Computed values

Crystal  Symmetry  Functional  Result
AcOsSi2  P21/m  r²SCAN  worst-axis resistivity scaling figure of merit ρ0 × λ 28.1 ×10⁻¹⁶ Ω m²
ZrTiSe3  C2/m  r²SCAN  worst-axis resistivity scaling figure of merit ρ0 × λ 64.1 ×10⁻¹⁶ Ω m²
orthorhombic CaLaPdAu  Amm2  r²SCAN  worst-axis resistivity scaling figure of merit ρ0 × λ 26.2 ×10⁻¹⁶ Ω m²
triclinic Hf₂Ti₄TaNb₂  P1̄  r²SCAN  worst-axis resistivity scaling figure of merit ρ0 × λ 27.9 ×10⁻¹⁶ Ω m²
Sr2Cu3Ge5  Ibam  r²SCAN  worst-axis resistivity scaling figure of merit ρ0 × λ 35.4 ×10⁻¹⁶ Ω m²
Mg5AgZn4  P4/mmm  r²SCAN  worst-axis resistivity scaling figure of merit ρ0 × λ 13.1 ×10⁻¹⁶ Ω m²
tetragonal germanium arsenide  -  r²SCAN  worst-axis resistivity scaling figure of merit ρ0 × λ 82.5 ×10⁻¹⁶ Ω m²
tetragonal SrMg₂Pt₂  I4/mmm  r²SCAN  worst-axis resistivity scaling figure of merit ρ0 × λ 22.6 ×10⁻¹⁶ Ω m²
hexagonal Nb₂Co₃Ge  P6₃/mmc  r²SCAN  worst-axis resistivity scaling figure of merit ρ0 × λ 24.3 ×10⁻¹⁶ Ω m²; current spin polarization 14 %
rhombohedral Sc₄CoPt₂Zn  R3̄m  r²SCAN  worst-axis resistivity scaling figure of merit ρ0 × λ 18.8 ×10⁻¹⁶ Ω m²
tetragonal Y₅IrAu₄  P4/mmm  r²SCAN  worst-axis resistivity scaling figure of merit ρ0 × λ 19.3 ×10⁻¹⁶ Ω m²
tetragonal Y₅Rh₂Ag  I4/mcm  r²SCAN  worst-axis resistivity scaling figure of merit ρ0 × λ 31.6 ×10⁻¹⁶ Ω m²
monoclinic Ti₃Zn₄Al₂  C2/m  r²SCAN  worst-axis resistivity scaling figure of merit ρ0 × λ 28.2 ×10⁻¹⁶ Ω m²
YNi2Cu  R-3m  r²SCAN  worst-axis resistivity scaling figure of merit ρ0 × λ 19.8 ×10⁻¹⁶ Ω m²
orthorhombic RhPt₅Sn₂  Pbam  r²SCAN  worst-axis resistivity scaling figure of merit ρ0 × λ 25.4 ×10⁻¹⁶ Ω m²
tetragonal NiIr₂  I4/mmm  r²SCAN  worst-axis resistivity scaling figure of merit ρ0 × λ 5.49 ×10⁻¹⁶ Ω m²
tetragonal Ba₂SrSbN  P4/mmm  r2SCAN+rVV10  worst-axis resistivity scaling figure of merit ρ0 × λ 896 ×10⁻¹⁶ Ω m²
Sr2Pt4In3Ge  P-4m2  r²SCAN  worst-axis resistivity scaling figure of merit ρ0 × λ 39.1 ×10⁻¹⁶ Ω m²
Sr4Mg3Pd2  C2/m  r²SCAN  worst-axis resistivity scaling figure of merit ρ0 × λ 28.5 ×10⁻¹⁶ Ω m²
tetragonal TiMnCu₄In₂  P4/mmm  r²SCAN  worst-axis resistivity scaling figure of merit ρ0 × λ 17.3 ×10⁻¹⁶ Ω m²; current spin polarization -2 %
triclinic V₂Ni₄Pt₃  P1̄  r²SCAN  worst-axis resistivity scaling figure of merit ρ0 × λ 14.7 ×10⁻¹⁶ Ω m²; current spin polarization 0.0 %
orthorhombic MoIr₃  Pmmn  r²SCAN  worst-axis resistivity scaling figure of merit ρ0 × λ 11.5 ×10⁻¹⁶ Ω m²
trigonal InTi₃S₆  P3̄m1  r2SCAN+rVV10  worst-axis resistivity scaling figure of merit ρ0 × λ 406 ×10⁻¹⁶ Ω m²
tetragonal YNiRh₄Ga₂  P4/mmm  r²SCAN  worst-axis resistivity scaling figure of merit ρ0 × λ 53.9 ×10⁻¹⁶ Ω m²
orthorhombic DyPtSi  Pnma  r²SCAN  worst-axis resistivity scaling figure of merit ρ0 × λ 25.6 ×10⁻¹⁶ Ω m²
monoclinic CrSiTe₄  C2/m  r2SCAN+rVV10  worst-axis resistivity scaling figure of merit ρ0 × λ 146 ×10⁻¹⁶ Ω m²
Ba2PtGaO6  R-3m  r²SCAN  worst-axis resistivity scaling figure of merit ρ0 × λ 76.7 ×10⁻¹⁶ Ω m²; current spin polarization -100 %
hexagonal YCu₂Sn  P6₃/mmc  r²SCAN  worst-axis resistivity scaling figure of merit ρ0 × λ 31.1 ×10⁻¹⁶ Ω m²
tetragonal LaY₄Mg  P4/mmm  r²SCAN  worst-axis resistivity scaling figure of merit ρ0 × λ 84.6 ×10⁻¹⁶ Ω m²
orthorhombic Pd₂Pt₃Zn  Fddd  r²SCAN  worst-axis resistivity scaling figure of merit ρ0 × λ 12.7 ×10⁻¹⁶ Ω m²
monoclinic La₆P₂SeS₃  C2/m  r2SCAN+rVV10  worst-axis resistivity scaling figure of merit ρ0 × λ 23.1 ×10⁻¹⁶ Ω m²
Ca2NiCuP2  P-6m2  r²SCAN  worst-axis resistivity scaling figure of merit ρ0 × λ 313 ×10⁻¹⁶ Ω m²